With r2SCAN, we obtain for MgZrCdTl [Pmmm] a computed band gap with spin-orbit coupling of 0.00 eV.